In5Al2P5As2 (space group Imm2) | SevenNet-0+D3(BJ) (machine-learned potential) | θD from elastic constants: 276.0 K
Ta2FeIr3 (space group Cmmm) | r2SCAN | θD from elastic constants: 375.6 K
Ta4IrZn3 (space group Pmmm, #47) | PBEsol | θD from elastic constants: 301.2 K
Sc2S3 (space group C2/m) | r2SCAN | θD from elastic constants: 458.7 K
Ba2MoZnN (space group P4/mmm, #123) | PBEsol | θD from elastic constants: 241.8 K
ScInN2 (space group Pmmm, #47) | r2SCAN | θD from elastic constants: 633.3 K
Cd4SbAs3Br4 (space group Cm, #8) | rVV10 | θD from elastic constants: 159.2 K
Ti2NiPtGe2 (space group P-4m2, #115) | PET-OMAD-S (machine-learned potential) | θD from elastic constants: 387.5 K